## 8H-SiC, $\mathrm{Ti_{Si}}$ defect
the study of a defect (r2SCAN, against HSE06's band edges) results
defect formation energy at mid-gap under the most favorable growth conditions: 2.34 eV

## Cd$_{2}$OTe (I-42d), $\mathrm{Cl_{i}}$ defect
the study of a defect (r2SCAN, against HSE06's band edges) results
defect formation energy at mid-gap under the most favorable growth conditions: 0.90 eV
midgap interstitial formation energy E$_{form}$ relative to the elemental phase: -0.81 eV

## GaAl$_{2}$P$_{3}$ (Cc), $\mathrm{S_{P}}$ defect
the study of a defect (r2SCAN, against HSE06's band edges) results
defect formation energy at mid-gap under the most favorable growth conditions: 0.14 eV

## SnGeO$_{4}$ (Cmmm), $\mathrm{H_{i}}$ defect
the study of a defect (r2SCAN, against HSE06's band edges) results
defect formation energy at mid-gap under the most favorable growth conditions: -0.34 eV

## Zn$_{2}$GaS$_{3}$I (Pnma), $\mathrm{P_{S}}$ defect
the study of a defect (r2SCAN, against HSE06's band edges) results
defect formation energy at mid-gap under the most favorable growth conditions: 1.58 eV

## MgZn$_{3}$S$_{4}$ (P-43m), $\mathrm{Cu_{Zn}}$ defect
the study of a defect (r2SCAN, against HSE06's band edges) results
defect formation energy at mid-gap under the most favorable growth conditions: 0.23 eV

## Sc$_{2}$Te$_{3}$ (Fddd), $\mathrm{Al_{i}}$ defect
the study of a defect (r2SCAN+rVV10, against HSE06's band edges) results
defect formation energy at mid-gap under the most favorable growth conditions: 0.93 eV
midgap interstitial formation energy E$_{form}$ relative to the elemental phase: 0.93 eV

## Ca$_{2}$Hf$_{3}$O$_{8}$ (C2/m), $\mathrm{Al_{i}}$ defect
the study of a defect (r2SCAN, against HSE06's band edges, with one trapped carrier's self-interaction removed) results
defect formation energy at mid-gap under the most favorable growth conditions: -1.54 eV
midgap interstitial formation energy E$_{form}$ relative to the elemental phase: -1.93 eV

## LiAgSiTe$_{3}$ (Cc), $\mathrm{H_{i}}$ defect
the study of a defect (r2SCAN+rVV10, against HSE06's band edges) results
defect formation energy at mid-gap under the most favorable growth conditions: 0.95 eV

## Bi$_{2}$OS$_{2}$ (P4/nmm), $\mathrm{Pd_{i}}$ defect
the study of a defect (r2SCAN+rVV10, against HSE06's band edges) results
defect formation energy at mid-gap under the most favorable growth conditions: 0.98 eV
midgap interstitial formation energy E$_{form}$ relative to the elemental phase: 0.61 eV

## AgGaTeS (Cc), $\mathrm{K_{Ga}}$ defect
the study of a defect (r2SCAN+rVV10, against HSE06's band edges) results
defect formation energy at mid-gap under the most favorable growth conditions: 3.02 eV

## orthorhombic CaTiO3 (Pnma), Na on Ca's site
the study of a defect (r2SCAN, against HSE06's band edges) results
defect formation energy at mid-gap under the most favorable growth conditions: 0.31 eV
E$_{form}$ (lowest-energy defect site, midgap E$_{F}$, growth conditions favouring the defect): 0.31 eV

## In$_{4}$SeS$_{3}$ (Pmn2$_{1}$), $\mathrm{Cd_{In}}$ defect
the study of a defect (r2SCAN+rVV10, against HSE06's band edges) results
defect formation energy at mid-gap under the most favorable growth conditions: 0.28 eV

## Fe$_{3}$Al$_{2}$Si$_{3}$ (P-1), $\mathrm{C_{i}}$ defect
the study of a defect (r2SCAN, against HSE06's band edges) results
defect formation energy at mid-gap under the most favorable growth conditions: 3.49 eV
midgap interstitial formation energy E$_{form}$ relative to the elemental phase: 3.22 eV

## CuGa$_{3}$As$_{2}$Te$_{2}$ (P-4m2), $\mathrm{Al_{i}}$ defect
the study of a defect (r2SCAN+rVV10, against HSE06's band edges) results
defect formation energy at mid-gap under the most favorable growth conditions: 3.02 eV
midgap interstitial formation energy E$_{form}$ relative to the elemental phase: 2.29 eV

## wolframite InTaO$_{4}$, $\mathrm{Li_{i}}$ defect
the study of a defect (r2SCAN, against HSE06's band edges, with one trapped carrier's self-interaction removed) results
defect formation energy at mid-gap under the most favorable growth conditions: -0.24 eV
midgap interstitial formation energy E$_{form}$ relative to the elemental phase: -2.27 eV